compound	method	calculated smallest direct gap [eV]	measured
zincblende beryllium oxide	GW (G₀W₀@PBE)	10.42	BeO (P63mc): band gap 10.6 eV
t-zirconia	GGA-PBEsol	4.095	ZrO2 (tetragonal, P42/nmc): smallest direct gap 5.87 eV (film, nanostructure, 5 nm layers in Al2O3 nanolaminate, Al2O3 absorption subtracted, optical transmission and reflection)